{"compound": "Hf₃Cu₂Al₇", "space_group": "R3̄m", "method": "r2SCAN", "Fermi-level density of states g(E_F) in the presence of SOC [per eV per atom]": 0.39, "atomization energy per atom with SOC [eV/atom]": 4.65}
{"compound": "GdIn₁₃Se₂₁", "space_group": "P3", "system": "(0001) surface", "method": "r2SCAN+rVV10", "surface energy γ [J/m²]": 0.21}
{"compound": "Co₂AgAl", "space_group": "P3m1", "system": "+1% [11̄00] uniaxial strain", "method": "HSE06", "calculated band-gap energy [eV]": 0.00}
{"compound": "MgNi₂Sn₄", "space_group": "R3̄m", "method": "r2SCAN", "compression modulus [GPa]": 77}
{"compound": "VNi20Al2B6", "space_group": "Fm-3m", "method": "r2SCAN", "shear modulus of elasticity [GPa]": 100, "E-modulus [GPa]": 263}
{"compound": "cobalt metaborate", "space_group": "C2/c", "system": "AFM ↑↑↓↓", "method": "N12", "maximum atom-resolved spin moment [Bohr magnetons]": 2.461, "energy relative to the state initialized with parallel spins [meV per Co atom]": 178.8}
{"compound": "BaMg₂As₂ (0001) with a ditantalum boride (101) overlayer", "method": "r2SCAN+rVV10", "minimum interfacial distance [angstrom]": 2.29, "potential step due to the interface dipole [eV]": 0.842}
{"compound": "RbLuF₄", "space_group": "Pnma", "method": "r2SCAN", "magnetization M [Bohr magnetons per atom]": 0.00}
{"compound": "ScZr₂Fe₉", "space_group": "R3̄m", "method": "r2SCAN + spin-orbit coupling", "scandium orbital moment m_orb for S ∥ a [Bohr magnetons]": -0.002}
{"compound": "Ba₂Eu(AsO₄)₂", "space_group": "R3̄m", "method": "r2SCAN", "separation of the two highest valence bands in the VBM spin channel [eV]": 0.00}
{"compound": "HgTe₅", "space_group": "P3₂21", "system": "temperature: 300", "method": "Boltzmann equation in r2SCAN+rVV10", "directionally averaged lattice thermal conductivity κ_L at room temperature from the r2SCAN phonon BTE [W/m·K]": 0.53, "lattice thermal conductivity along the least conductive direction at room temperature (BTE, r2SCAN) [W/m·K]": 0.47, "lattice thermal conductivity anisotropy ratio κ_max/κ_min at room temperature (BTE, r2SCAN)": 1.39, "mean fractional phonon linewidth at room temperature from r²SCAN Boltzmann transport calculations [%]": 3.24, "coherence fraction κ_C/(κ_P + κ_C) at room temperature from r2SCAN BTE calculations [%]": 20.07}
{"compound": "YAu₄Si₂", "space_group": "Cmmm", "method": "r2SCAN", "C_abs/V of a small sphere in water (400–700 nm) [μm²/μm³]": 18, "C_abs/V of a small sphere in water (700–1350 nm) [μm²/μm³]": 5.8}
{"compound": "xenon tetrafluoride", "space_group": "I4/m", "system": "at 2 GPa", "method": "HSE06+D3", "cell volume per atom [Å^3/atom]": 15.0}
{"compound": "La₂IBr₂", "space_group": "C2/m", "method": "r2SCAN+rVV10", "saturation magnetization [T]": 0.009, "spin polarisation at the Fermi level [%]": 10}
{"compound": "Ta2Ni2Sn", "space_group": "Cmmm", "method": "RPA@r2SCAN", "enthalpy of formation [eV/atom]": -0.16}
{"compound": "BaZr₄Ru₂Bi₂", "space_group": "P4/mmm", "method": "r2SCAN", "ρ_calc [g/cm^3]": 8.04, "E_compound − E_competing phases [meV per atom]": 81, "E_coh [eV/atom]": 5.29, "density of states at the Fermi level [per eV per atom]": 0.61}
{"compound": "europium orthovanadate", "space_group": "I4₁/amd", "method": "optB86b-vdW", "enthalpy of formation [eV/atom]": -2.90}
{"compound": "Fe₃GeN", "space_group": "Cmcm", "method": "PBEsol", "cell volume per atom [Å^3/atom]": 10.2}
{"compound": "YAg₅Te₄", "space_group": "Immm", "method": "r2SCAN+rVV10", "CBM effective mass [m0]": 0.09}
{"compound": "LiAm(CN₂)₂", "space_group": "P2₁/m", "method": "r2SCAN", "n(Am 6d) per atom summed over filled states": 1.3, "Am 6d-band center vs. VBM (occupied states) [eV]": -4.99, "n(Am 5f) per atom summed over filled states": 6.2, "Am 5f-band center vs. VBM (occupied states) [eV]": -0.98, "n(C 2p) per atom summed over filled states": 1.9, "C 2p-band center vs. VBM (occupied states) [eV]": -5.73}
{"compound": "RbMnSbCl₆", "space_group": "P312", "method": "r2SCAN+U+rVV10", "maximum spin moment within an atomic sphere [Bohr magnetons]": 4.50}
{"compound": "Mg₂HgZnS₄", "space_group": "I4̄2m", "system": "carriers: electrons", "method": "PBEsol, with HSE06's band energies", "percentage of n-type resistivity due to acoustic-phonon scattering, rounded to the nearest 5% [%]": 5, "electron density-of-states effective mass (HSE06) [m0]": 0.23}
{"compound": "magnesium dititanate", "space_group": "Cmc2₁", "method": "r2SCAN", "Frohlich constant for electrons": 3.68, "binding energy of the electron polaron [meV]": 337, "valence-band Fröhlich constant": 3.60, "E_bind of the hole polaron [meV]": 332, "effective LO phonon energy ħω_LO [meV]": 87}
{"compound": "Hf₃Zr₂Mn", "space_group": "Cmmm", "method": "r2SCAN", "V_zz(Zr) [×10²¹ V/m²]": 7.38, "EFG asymmetry parameter η at the Zr site": 0.56, "unsigned quadrupole coupling constant (QCC) of Zr [MHz]": 31.4, "highest nuclear quadrupole resonance frequency of zirconium [MHz]": 8.94, "V_zz(Mn) [×10²¹ V/m²]": 2.82, "EFG asymmetry parameter η at the Mn site": 0.14}